Calculated properties

r²SCAN gives Y₂PdGa₁₀ (I4/mmm) an electrons per atom (filled shells, Y 4d) of 2.0, a band centre from the Fermi level (filled shells, Y 4d) of -2.89 eV, an electrons per atom (filled shells, Pd 4d) of 9.2, a band centre from the Fermi level (filled shells, Pd 4d) of -4.39 eV, an electrons per atom (filled shells, Ga 4s) of 1.0 and a band centre from the Fermi level (filled shells, Ga 4s) of -7.19 eV. r²SCAN gives MoB₃ (R3̄m) an electrons per atom (filled shells, Mo 4d) of 4.9, a band centre from the Fermi level (filled shells, Mo 4d) of -4.31 eV, an electrons per atom (filled shells, B 2p) of 2.4 and a band centre from the Fermi level (filled shells, B 2p) of -5.15 eV. r²SCAN gives Ti₂Cu₂In (P4/mbm) an electrons per atom (filled shells, Ti 3d) of 3.0, a band centre from the Fermi level (filled shells, Ti 3d) of -1.84 eV, an electrons per atom (filled shells, Cu 3d) of 9.6, a band centre from the Fermi level (filled shells, Cu 3d) of -3.81 eV, an electrons per atom (filled shells, In 5s) of 1.2 and a band centre from the Fermi level (filled shells, In 5s) of -6.48 eV. r²SCAN gives YSc2IrO8 (Cmmm) an electrons per atom (filled shells, Y 4d) of 1.1, a band centre from the Fermi level (filled shells, Y 4d) of -3.05 eV, an electrons per atom (filled shells, Sc 3d) of 1.2, a band centre from the Fermi level (filled shells, Sc 3d) of -2.77 eV, an electrons per atom (filled shells, Ir 5d) of 5.9 and a band centre from the Fermi level (filled shells, Ir 5d) of -5.76 eV. r²SCAN gives Ti5CuIn4 (P4/mmm) an electrons per atom (filled shells, Ti 3d) of 2.9, a band centre from the Fermi level (filled shells, Ti 3d) of -1.34 eV, an electrons per atom (filled shells, Cu 3d) of 9.6, a band centre from the Fermi level (filled shells, Cu 3d) of -3.42 eV, an electrons per atom (filled shells, In 5s) of 1.1 and a band centre from the Fermi level (filled shells, In 5s) of -6.30 eV. r²SCAN gives BaCuGaGe2 (I-4m2) an electrons per atom (filled shells, Ba 5p) of 5.9, a band centre from the Fermi level (filled shells, Ba 5p) of -13.71 eV, an electrons per atom (filled shells, Cu 3d) of 9.8, a band centre from the Fermi level (filled shells, Cu 3d) of -3.04 eV, an electrons per atom (filled shells, Ga 4s) of 1.2 and a band centre from the Fermi level (filled shells, Ga 4s) of -6.82 eV. r²SCAN predicts that La₂Ti₂SiO₉ (C2/m) has an electrons per atom (filled shells, Si 3p) of 0.8, a band centre from the valence band top (filled shells, Si 3p) of -3.88 eV, an electrons per atom (filled shells, O 2p) of 4.9 and a band centre from the valence band top (filled shells, O 2p) of -2.02 eV. r²SCAN gives Sr2Cu4AgSb3 (P-4m2) an electrons per atom (filled shells, Sb 5p) of 4.4 and a band centre from the Fermi level (filled shells, Sb 5p) of -3.18 eV. r²SCAN predicts that Y₂AgC (P2₁/m) has an electrons per atom (filled shells, Y 4d) of 1.9, an electrons per atom (filled shells, Ag 4d) of 9.8, a band centre from the Fermi level (filled shells, Ag 4d) of -5.12 eV, an electrons per atom (filled shells, C 2p) of 3.4 and a band centre from the Fermi level (filled shells, C 2p) of -1.89 eV. r²SCAN gives Zr₂GaN (R3m) an electrons per atom (filled shells, N 2p) of 4.0 and a band centre from the Fermi level (filled shells, N 2p) of -5.25 eV. r²SCAN gives Yb₃Pd₄Ge₄ (Immm) an electrons per atom (filled shells, Yb 5d) of 2.0, a band centre from the Fermi level (filled shells, Yb 5d) of -3.66 eV, an electrons per atom (filled shells, Yb 4f) of 13.6, a band centre from the Fermi level (filled shells, Yb 4f) of -0.58 eV, an electrons per atom (filled shells, Pd 4d) of 9.2 and a band centre from the Fermi level (filled shells, Pd 4d) of -3.47 eV. r2SCAN+rVV10 predicts that PdPtSe₄ (P2/m) has an electrons per atom (filled shells, Pd 4d) of 8.8, a band centre from the Fermi level (filled shells, Pd 4d) of -4.10 eV, an electrons per atom (filled shells, Pt 5d) of 8.4, a band centre from the Fermi level (filled shells, Pt 5d) of -4.39 eV, an electrons per atom (filled shells, Se 4p) of 4.3 and a band centre from the Fermi level (filled shells, Se 4p) of -3.81 eV. r²SCAN predicts that La₂PdCuZn₄ (Amm2) has an electrons per atom (filled shells, La 5d) of 2.8, a band centre from the Fermi level (filled shells, La 5d) of -2.39 eV, an electrons per atom (filled shells, La 4f) of 0.2, a band centre from the Fermi level (filled shells, La 4f) of -1.66 eV, an electrons per atom (filled shells, Pd 4d) of 9.4 and a band centre from the Fermi level (filled shells, Pd 4d) of -3.54 eV. r²SCAN predicts that BaGa₂Ge₂ (P3̄m1) has an electrons per atom (filled shells, Ge 4s) of 1.4, a band centre from the Fermi level (filled shells, Ge 4s) of -8.34 eV, an electrons per atom (filled shells, Ge 4p) of 3.3 and a band centre from the Fermi level (filled shells, Ge 4p) of -2.65 eV. r²SCAN predicts that Ti6Pd5Ge (Cmmm) has an electrons per atom (filled shells, Ge 4p) of 3.2 and a band centre from the Fermi level (filled shells, Ge 4p) of -3.62 eV. r²SCAN predicts that CsNa₂Cu₃As₂ (R3̄m) has an electrons per atom (filled shells, As 4p) of 4.4 and a band centre from the valence band top (filled shells, As 4p) of -2.35 eV. r2SCAN+rVV10 gives Cs₂Pb₂PaS₆ (C2/m) an electrons per atom (filled shells, Pa 5f) of 1.6, a band centre from the Fermi level (filled shells, Pa 5f) of -1.27 eV, an electrons per atom (filled shells, S 3p) of 4.6 and a band centre from the Fermi level (filled shells, S 3p) of -1.79 eV. r²SCAN gives Ba₂LaCu₆ (P6/mmm) an electrons per atom (filled shells, Cu 3d) of 9.8 and a band centre from the Fermi level (filled shells, Cu 3d) of -3.00 eV. r²SCAN predicts that NiPd₈Al₂ (Immm) has an electrons per atom (filled shells, Ni 3d) of 8.6, a band centre from the Fermi level (filled shells, Ni 3d) of -2.18 eV, an electrons per atom (filled shells, Pd 4d) of 9.4, a band centre from the Fermi level (filled shells, Pd 4d) of -2.78 eV, an electrons per atom (filled shells, Al 3p) of 2.0 and a band centre from the Fermi level (filled shells, Al 3p) of -3.76 eV. r²SCAN gives Ba₆ZnAl (I4/mmm) an electrons per atom (filled shells, Ba 5p) of 6.0, a band centre from the Fermi level (filled shells, Ba 5p) of -14.52 eV, an electrons per atom (filled shells, Zn 3d) of 10, a band centre from the Fermi level (filled shells, Zn 3d) of -7.24 eV, an electrons per atom (filled shells, Al 3p) of 3.3 and a band centre from the Fermi level (filled shells, Al 3p) of -0.89 eV. r²SCAN predicts that BaPd₂Sn₂ (P2₁/m) has an electrons per atom (filled shells, Ba 5p) of 6.0, a band centre from the Fermi level (filled shells, Ba 5p) of -13.49 eV, an electrons per atom (filled shells, Pd 4d) of 9.4, a band centre from the Fermi level (filled shells, Pd 4d) of -3.12 eV, an electrons per atom (filled shells, Sn 5s) of 1.5 and a band centre from the Fermi level (filled shells, Sn 5s) of -7.30 eV. r²SCAN gives Ca₃Pd₇In₂ (R3̄m) an electrons per atom (filled shells, Pd 4d) of 9.5, a band centre from the Fermi level (filled shells, Pd 4d) of -2.81 eV, an electrons per atom (filled shells, In 5s) of 1.2, a band centre from the Fermi level (filled shells, In 5s) of -6.05 eV, an electrons per atom (filled shells, In 5p) of 2.2 and a band centre from the Fermi level (filled shells, In 5p) of -3.37 eV. r²SCAN gives Sr₃Au₂Sn₃ (Cmcm) an electrons per atom (filled shells, Au 5d) of 9.7, a band centre from the Fermi level (filled shells, Au 5d) of -4.58 eV, an electrons per atom (filled shells, Sn 5s) of 1.7, a band centre from the Fermi level (filled shells, Sn 5s) of -7.12 eV, an electrons per atom (filled shells, Sn 5p) of 3.5 and a band centre from the Fermi level (filled shells, Sn 5p) of -1.97 eV. r²SCAN gives Co₃Ni (Cmmm) an electrons per atom (filled shells, Co 3d) of 7.7, a band centre from the Fermi level (filled shells, Co 3d) of -3.01 eV, an electrons per atom (filled shells, Ni 3d) of 8.8 and a band centre from the Fermi level (filled shells, Ni 3d) of -2.45 eV.